Calculated properties

DFT-r2SCAN run on Na3Bi2SbS6 [C2/m] finished: effective mass of electrons along the crystallographic b axis = 0.20 m_0, electron effective mass along a direction 23° from [101] = 0.21 m_0, electron effective mass along a direction 19° from [10−1] = 3.2 m_0
r2SCAN+U run on Mg2FeMoO6 [P1] finished: single-crystal elastic constant C44 = 39.2 GPa, single-crystal elastic constant C55 = 57.7 GPa, single-crystal elastic constant C66 = 75.5 GPa, single-crystal elastic constant C14 = 1.6 GPa, single-crystal elastic constant C15 = 4.1 GPa, single-crystal elastic constant C16 = 2.3 GPa